DFT results

wurtzite CdTe (#186) was studied in r2SCAN+rVV10, where its ΔE_f equals -0.5 eV atom⁻¹. In the lab, CdTe (β, F-43m) shows a formation enthalpy of -100 kJ/mol.

Within r²SCAN, Hf2ZrC3 (#164) is found to have a ΔE_f of -1.1 eV atom⁻¹.

Within r2SCAN+rVV10, ordered K1.5Na0.5P3 (#22) is found to have a ΔE_f of -0.5 eV atom⁻¹.

ScInOBr2 (Pmmn) was studied in r2SCAN+rVV10, where its ΔE_f equals -2.1 eV atom⁻¹.

Within r2SCAN+rVV10, PbI2 (#160) is found to have a ΔE_f of -0.7 eV atom⁻¹. As measured, PbI2 (CdI2 type, P-3m1) has a formation enthalpy of -41.92 kcal/mol (298 K).

Rb6TaNbSe8 (#216) was studied in HSE, where its ΔE_f equals -1.2 eV atom⁻¹.

PtTlAs (#198) was studied in r²SCAN, where its ΔE_f equals -0.2 eV atom⁻¹.

BeICl (#12) was studied in r2SCAN+rVV10, where its ΔE_f equals -1.1 eV atom⁻¹.

Ti4Ni9Pd3 (#164) was studied in r²SCAN, where its ΔE_f equals -0.5 eV atom⁻¹.

MnPd2 (#62) was studied in GGA-PBE, where its ΔE_f equals -0.3 eV atom⁻¹.

Within r²SCAN, La2ZnSi3 (#187) is found to have a ΔE_f of -0.8 eV atom⁻¹.

TiVPdSb3 (R3c) was studied in r²SCAN, where its ΔE_f equals -0.3 eV atom⁻¹.